First-principles data

Hf5C4N (Immm) by GAM => volume of the unit cell (20 atoms) 244.6 Å³
GaAlP2 (P3m1) by PBEsol+D3 => unit cell volume 81.17 Å³, number of formula units Z 1
rhombohedral As1 Ga1 S1 Zn1 (R3m) by r²SCAN => volume of the conventional unit cell (hexagonal axes) 255.1 Å³, number of formula units Z 3
tetragonal O5 V2 (P4/n) by r²SCAN => conventional cell volume (Z = 2) 177.0 Å³
ScPt8 (I4/mmm) by r2SCAN-L => unit cell volume 285.7 Å³, number of formula units Z 2
triclinic Ba3 Br4 Cl2 (P1) by r2SCAN+rVV10 => conventional cell volume 1143 Å³, number of formula units Z 4
orthorhombic ordered Ge0.3Si0.7 (Imm2) by Tersoff (force field) => volume of the conventional unit cell 415.3 Å³, number of atoms in the cell 20
NbPt2S3Se3 (P3m1) by optB86b-vdW => volume of the conventional unit cell 182.1 Å³, number of formula units Z 1